Calculated properties

Formula, Theory, Remark, Thermopower at 300 K [μV/K]
amorphous Zr63Ti27Al10, r2SCAN meta-GGA, a learned potential made the glass; not converged, 2.1